hybrid DFT (HSE06) run on Cd₃SeO₆ [R3] finished: computed direct gap E_g^dir = 1.93 eV